crystal & space group & theory & remark & result \\
\hline
SrYBi$_2$ & R$\bar{3}$m, no. 166 & r2SCAN+rVV10 & - & unit-cell volume (hexagonal axes, 12 atoms) 417.8 Å³; volume per atom 34.82 Å³ \\
C5H10N10S2 & P-1 & r2SCAN+D3(BJ) & doubtful: two programs disagree under rVV10 & volume of the conventional unit cell (54 atoms) 634.1 Å³ \\
scheelite-type YVO4 & I41/a & PBEsol+U & - & volume of the conventional unit cell (Z = 4) 279.6 Å³; volume per atom 11.65 Å³ \\
InAlCdO4 & R3m & PBEsol & - & unit-cell volume (hexagonal axes) 257.8 Å³; number of formula units Z 3 \\
TiWPtAl3 & Amm2 & PBEsol & - & unit cell volume 178.8 Å³; number of formula units Z 2; volume per atom 14.90 Å³ \\
Lu$_2$CoAl$_2$ & Immm, no. 71 & PBE & - & conventional cell volume 196.3 Å³; number of formula units Z 2 \\
VMoSe$_3$S & P3m1, no. 156 & PBE+D3(BJ) & - & conventional cell volume 112.9 Å³; number of atoms in the cell 6 \\
LiBi & P63/mmc & r²SCAN & - & unit cell volume 92.50 Å³; number of formula units Z 2 \\
half-Heusler MgAuSn & F$\bar{4}$3m, no. 216 & PBEsol & - & unit cell volume (12 atoms) 264.6 Å³ \\
Li$_3$BeO(PO$_4$) & Pna2$_1$, no. 33 & HSE06 & - & cell volume (40 atoms) 358.4 Å³; volume per atom 8.960 Å³ \\
zircon (ZrSiO$_4$) & - & SevenNet-l3i5 (machine-learned potential) & - & unit cell volume (Z = 4) 271.8 Å³ \\
Ti & Fddd, no. 70 & HSE06 & - & unit-cell volume 137.3 Å³; number of atoms in the cell 8; volume per atom 17.16 Å³ \\
MnSe & P6$_4$22, no. 181 & r²SCAN & - & conventional cell volume (Z = 3) 134.1 Å³; volume per atom 22.35 Å³ \\
MgSb$_2$Te$_4$ & R$\bar{3}$m, no. 166 & r2SCAN+rVV10 & - & conventional cell volume (hexagonal axes, Z = 3) 654.6 Å³ \\
MgMnGe & P4/nmm, no. 129 & PBEsol & - & unit cell volume (6 atoms) 94.45 Å³ \\
Ag5CuIn2 & Pm & PBEsol & - & unit-cell volume (8 atoms) 136.7 Å³; volume per atom 17.08 Å³ \\
Mg3In7Te8 & R-3m & r2SCAN+rVV10 & - & volume of the unit cell (hexagonal axes) 1668 Å³; number of atoms in the cell 54 \\
CsCdBr2Cl & P4/mmm & r²SCAN & - & volume of the conventional unit cell 162.1 Å³; number of formula units Z 1; volume per atom 32.42 Å³ \\
Mg$_4$Se$_3$S & Pm$\bar{3}$m, no. 221 & PBE & - & cell volume (8 atoms) 161.2 Å³ \\
AgBSe$_2$ & I$\bar{4}$2d, no. 122 & PBEsol & - & volume of the unit cell 298.0 Å³; number of formula units Z 4 \\
LiUCl6 & R-3 & r2SCAN+rVV10 & - & unit cell volume (hexagonal axes, Z = 3) 608.9 Å³ \\
Hf$_2$ZrCu$_5$ & I4/mmm, no. 139 & MACE-MPA-0 (machine-learned potential) & - & unit cell volume (Z = 4) 505.2 Å³ \\
RbPbI$_3$ & R$\bar{3}$c, no. 167 & PET-OMat-S (machine-learned potential) & - & unit cell volume (hexagonal axes) 1477 Å³; number of formula units Z 6; volume per atom 49.23 Å³ \\
NaPtPO4 & I4/mcm & r2SCAN+D3(BJ)-ATM & - & cell volume (28 atoms) 397.6 Å³ \\
NH$_3$S$_4$Cl$_2$ & P$\bar{1}$, no. 2 & r2SCAN+D4 & - & unit-cell volume (20 atoms) 367.2 Å³ \\
Br$_2$O & I4$_1$/amd, no. 141 & r2SCAN+D4 & - & unit-cell volume (24 atoms) 575.0 Å³ \\
Ga2AlN3 & P3m1 & PET-OMAD-S (machine-learned potential) & - & cell volume V 133.0 Å³; number of formula units Z 2 \\
SrW$_2$O$_7$ & P1, no. 1 & r²SCAN & - & unit cell volume 1147 Å³; number of atoms in the cell 80; volume per atom 14.34 Å³ \\
Rb2AuAs & Cmcm & r2SCAN+rVV10 & - & volume of the unit cell 508.8 Å³; number of formula units Z 4 \\
NiAg$_2$Cu$_2$Ir$_2$ & Cm, no. 8 & PBEsol & - & unit cell volume 189.5 Å³; number of formula units Z 2 \\
TiNbSb & I4/mmm, no. 139 & PBEsol & - & cell volume (12 atoms) 227.5 Å³; volume per atom 18.96 Å³ \\
Ca$_7$As$_3$O$_2$ & I4/mmm, no. 139 & LDA & - & conventional cell volume 497.1 Å³; number of formula units Z 2 \\